Computed values

B3LYP run on Ba6Se4S [C2/m, No. 12] (remark: doubtful: it includes the strain energy of another functional's geometry) finished: energy of mixing ΔE_mix (reference states: Ba6S5 and Ba6Se5, both in space group C2/m) = 2.955 meV atom⁻¹